Crystal & Symmetry & Case & Functional & Remark & Result \\
\hline
trigonal Mn$_{8}$SeTe$_{7}$ & P3m1, #156 & on the lattice of Zn8SeTe7 & HSE & - & largest local magnetic moment (spin contribution) 4.618 Bohr magnetons \\
orthorhombic CrO$_{8}$TeY$_{2}$ & Cmmm, #65 & - & r²SCAN & - & largest local magnetic moment (spin contribution) 2.159 Bohr magnetons \\
orthorhombic CaMnOS(100) surface & Cmc2$_{1}$, #36 & 7.5 Å film & r²SCAN & not the ground state & largest local magnetic moment (spin contribution) 4.091 Bohr magnetons \\
monoclinic ferrous pyrophosphate & C2/m, #12 & - & PBEsol+U+SOC & - & largest local magnetic moment (spin contribution) 3.837 Bohr magnetons; largest absolute orbital contribution to an atom's magnetic moment 0.036 Bohr magnetons \\
Y2MnSe2S2 & Imma & - & TASK & - & largest local magnetic moment (spin contribution) 4.508 Bohr magnetons \\
rhombohedral F$_{6}$SrV & R$\bar{3}$m, #166 & spins ferromagnetic & TASK & - & largest local magnetic moment (spin contribution) 1.042 Bohr magnetons \\
cubic Mo$_{2}$O$_{7}$Y$_{2}$ & Fd$\bar{3}$m, #227 & +1.6% uniaxial strain along [001] & HSE & - & largest local magnetic moment (spin contribution) 1.802 Bohr magnetons \\
monoclinic molybdenum pentafluoride & C2/m, #12 & - & EV93 & - & largest local magnetic moment (spin contribution) 0.869 Bohr magnetons \\
TiVO4 & Imm2 & (010) surface, 5.6 Å film & r²SCAN & - & largest local magnetic moment (spin contribution) 0.844 Bohr magnetons \\
tetragonal bilayer strontium ruthenate & - & +1% biaxial strain in the (110) plane & HISS & - & largest local magnetic moment (spin contribution) 1.309 Bohr magnetons \\
orthorhombic sodium copper trifluoride & Pnma, #62 & - & HSE & - & largest local magnetic moment (spin contribution) 0.837 Bohr magnetons \\
monoclinic H$_{3}$LiO$_{2}$ & C2/m, #12 & neutral hydrogen vacancy (V$_{\mathrm{H}}$) (site 1 of 2), 48-atom cell & rVV10 & doubtful: two programs disagree under rVV10 & largest local magnetic moment (spin contribution) 0.268 Bohr magnetons \\
CrPd6Zn & P4/mmm & spins parallel & BEEF-vdW & - & largest local magnetic moment (spin contribution) 2.560 Bohr magnetons \\
trigonal Ir$_{2}$O$_{6}$Sr & P$\bar{3}$1m, #162 & - & M06-SX & - & largest local magnetic moment (spin contribution) 0.001 Bohr magnetons \\
rhombohedral barium hexafluoroiridate(IV) & R$\bar{3}$m, #166 & -1.5% biaxial strain in the (11-20) plane & r²SCAN & doubtful: the cells may be in different spin or electronic states, so their differences needn't come from the stated change & largest local magnetic moment (spin contribution) 0.595 Bohr magnetons; strain energy per atom -13.30 meV/atom; half-trace of the in-plane stress tensor (compression negative) -1.684 GPa \\